| crystal | theory | shortest interatomic distance across the interface [Å] |
|---|---|---|
| LaNi2(111) (Fd-3m)/CsS(010) (Immm) | r2SCAN+rVV10 | 2.14 |